| Compound | Space group | measured | Functional | Result |
|---|---|---|---|---|
| Co2LiO4 | Fd-3m | - | DFT-r2SCAN | crystal density 5.04 g cm⁻³; energy above the lowest-energy combination of other phases -26 meV/atom; cohesive energy Ec 4.72 eV/atom; total density of states (TDOS) at EF 0.60 per eV per atom |
| PdBa2H | P4/mmm | - | DFT-r2SCAN | crystal density 5.06 g cm⁻³; energy above the lowest-energy combination of other phases 94 meV/atom; cohesive energy Ec 3.09 eV/atom; total density of states (TDOS) at EF 0.57 per eV per atom |
| Na3PO4 | R3c | Na3PO4 (P-421c): cohesive energy 3550.7 kJ/mol (enthalpy of atomisation at 298.15 K) | DFT-r2SCAN | crystal density 2.79 g cm⁻³; energy above the lowest-energy combination of other phases 27 meV/atom; cohesive energy Ec 4.59 eV/atom |
| Pb3Gd2Ca3 | P63/mcm | - | r2SCAN+rVV10 | crystal density 6.90 g cm⁻³; energy above the lowest-energy combination of other phases 11 meV/atom; cohesive energy Ec 3.77 eV/atom; total density of states (TDOS) at EF 0.10 per eV per atom |
| Li2Si | R-3m | Li2Si (C2/m): density 1.364 g/cm³ | DFT-r2SCAN | crystal density 1.38 g cm⁻³; energy above the lowest-energy combination of other phases 35 meV/atom; cohesive energy Ec 2.84 eV/atom; total density of states (TDOS) at EF 0.17 per eV per atom |
| Zr2N2ICl | Pmmn | - | r2SCAN+rVV10 | crystal density 4.72 g cm⁻³; energy above the lowest-energy combination of other phases 39 meV/atom; cohesive energy Ec 5.94 eV/atom |
| OsO2F | Imma | - | r2SCAN+rVV10 | crystal density 7.86 g cm⁻³; energy above the lowest-energy combination of other phases 119 meV/atom; cohesive energy Ec 5.07 eV/atom; total density of states (TDOS) at EF 0.42 per eV per atom |
| Ba2Co2O5 | Cc | - | r2SCAN+U | crystal density 5.53 g cm⁻³ |
| Pt2USi2 | P4/nmm | - | DFT-PBE | crystal density 12.94 g cm⁻³; energy above the lowest-energy combination of other phases -83 meV/atom; cohesive energy Ec 6.08 eV/atom; total density of states (TDOS) at EF 0.92 per eV per atom |
| LaTeF | P63/mmc | - | r2SCAN+rVV10 | crystal density 6.59 g cm⁻³; cohesive energy Ec 5.63 eV/atom |
| InPt5Si | P4/mmm | - | DFT-r2SCAN | crystal density 16.69 g cm⁻³; energy above the lowest-energy combination of other phases -5 meV/atom; cohesive energy Ec 5.67 eV/atom; total density of states (TDOS) at EF 0.42 per eV per atom |
| InBiS3 | R3m | - | optB86b-vdW | crystal density 5.32 g cm⁻³ |